Computed values

Q: What does r2SCAN give for HfSnO4 [Pmmm, #47]?
A: The unit-cell volume (12 atoms) is 148.2 Å³.

Q: What does PET-OMat-S (machine-learned potential) give for wurtzite InSb?
A: The unit-cell volume (Z = 2) is 146.1 Å³.

Q: What does MACE-MPA-0 (machine-learned potential) give for ZrFe5 [F-43m, #216]?
A: The unit-cell volume (24 atoms) is 324.6 Å³ and the volume per atom is 13.53 Å³.

Task: estimate the rev-vdW-DF2 result for Tl3AsSeS2 [Cm, #8].
Answer: unit-cell volume (Z = 2) 389.9 Å³ and volume per atom 27.85 Å³